Zr3CuN [Cmcm] by DFT-HSE06 => theoretical electronic band gap 0.00 eV
Cs<sub>2</sub>SnI<sub>5</sub>Br [No. 107] by r2SCAN+rVV10 shifted to the HSE06 gap => refractive index in the long-wavelength limit 2.14, high-frequency dielectric constant 4.60, index of refraction at 589 nm 2.21, long-wavelength refractive-index anisotropy 0.048, optical birefringence at 589 nm 0.092, direct-transition absorption onset at α = 1 × 10⁴ cm⁻¹ 1.38 eV
NbRu<sub>3</sub>Si<sub>2</sub> [No. 123] by DFT-r2SCAN => C<sub>11</sub> 461 GPa, C<sub>12</sub> 149 GPa, C<sub>13</sub> 199 GPa, C<sub>33</sub> 403 GPa, C<sub>44</sub> 87.2 GPa, C<sub>66</sub> 85.0 GPa
CaZnSi2N4 [I-4] by r2SCAN + SOC => valence-band spin-splitting energy 0.00 meV, spin-orbit-induced spin splitting in the conduction band 0.00 meV
Eu<sub>3</sub>Pt<sub>7</sub>B<sub>2</sub> [No. 166] by DFT-r2SCAN => Eu 5d contribution to N(E<sub>F</sub>) in states per eV per Eu atom 0.10, Eu 4f contribution to N(E<sub>F</sub>) in states per eV per Eu atom 1.76, Pt 5d contribution to N(E<sub>F</sub>) in states per eV per Pt atom 0.089, B 2p contribution to N(E<sub>F</sub>) in states per eV per B atom 0.096
Y<sub>6</sub>Ge<sub>2</sub>As<sub>3</sub>Te [No. 12] by r2SCAN+rVV10 => mean atoms-in-molecules (AIM) basin volume for Y 16.0 Å³, mean atoms-in-molecules (AIM) basin volume for Ge 35.2 Å³, mean atoms-in-molecules (AIM) basin volume for As 33.7 Å³, mean atoms-in-molecules (AIM) basin volume for Te 37.8 Å³
Sr6N3H2Cl [P-3m1] by DFT-r2SCAN => distance to the convex hull 2 meV/atom, atomisation energy per atom 3.66 eV/atom, density ρ 4.01 g/cc
LaAgCdP2 [P3m1], Co substituting for Ag, 1 in 9 by WC => total spin magnetic moment of the cell 2 μB, maximum spin magnetic moment on a single atom 1.728 μB
MgAgAu4 [C2/m], (010) surface, ending in 2 Au over MgAg by DFT-r2SCAN => surface energy per unit area 1.09 J m-2
Ge3SbTe6 [P21/m] by r2SCAN+rVV10 => mean atomic volume 29.7 Å3/atom
Sr<sub>2</sub>CoSbO<sub>6</sub> [No. 14] by r2SCAN+U shifted to the HSE06 gap => n (E ∥ b, λ = 589 nm) 2.12, refractive index n at 4° from [100] (λ = 589 nm) 2.13, refractive index at 589 nm for light polarized nearly perpendicular to the ab plane 2.39
K₃NaU₂Se₆ [C2/m, no. 12] by r2SCAN+rVV10 => electron occupation of the 3p subshell per potassium atom 6.0, barycentre of the filled part of the K 3p band referenced to the Fermi energy -14.32 eV, electron occupation of the 6d subshell per uranium atom 2.4, electron occupation of the 5f subshell per uranium atom 2.9, barycentre of the filled part of the U 5f band referenced to the Fermi energy -1.03 eV, electron occupation of the 4p subshell per selenium atom 4.7
Sr<sub>3</sub>Pd<sub>3</sub>Bi<sub>4</sub> [No. 220] by r2SCAN+rVV10 (remark: metallic, and in good metals electrons carry most of the heat) => ratio of bulk modulus to shear modulus 6.15, longitudinal speed of sound 2.81 km/s, speed of sound (transverse waves) 1.03 km/s, average elastic wave velocity v<sub>m</sub> 1.17 km/s, T<sub>D</sub> 115 K, minimum lattice thermal conductivity κ<sub>min</sub> 0.30 W/m-K
BaZnSi [No. 187] by DFT-r2SCAN => Bader partial charge averaged over Ba sites 1.25 e, Bader partial charge averaged over Zn sites -0.17 e, Bader partial charge averaged over Si sites -1.08 e
ordered Ba<sub>0.5</sub>Sr<sub>0.5</sub>Si [No. 38] by DFT-r2SCAN => Drude plasma energy ħΩ_p 2.04 eV, root mean square (RMS) electron velocity on the Fermi surface 4.19 ×10⁵ m/s, ρ<sub>0λ</sub> product 54.2 ×10⁻¹⁶ Ω m², plasma frequency along the direction where it is lowest 1.09 eV, highest plasma frequency ω<sub>p</sub> in any direction 2.81 eV, ρλ along the most favorable axis 34.4 ×10⁻¹⁶ Ω m²
Fe<sub>3</sub>GaN [No. 63] by DFT-PBEsol (remark: without LO-TO splitting) => top zone-centre optical mode 608 cm-1